Simulation summary

1. InAlSi [F-43m, No. 216]: DFT-PBEsol lowest optical phonon at the zone centre (negative if imaginary) 166.5 cm⁻¹
2. Ta₂RuPt [I4/mmm, No. 139]: PET-OMAD-S (machine-learned potential) lowest optical phonon at the zone centre (negative if imaginary) 118.1 cm⁻¹